Calculated properties

We ran r2SCAN on Ti<sub>2</sub>Co<sub>2</sub>Pt<sub>2</sub>ZnAl (#115) and found that its net magnetic moment is 0.00 μB per formula unit.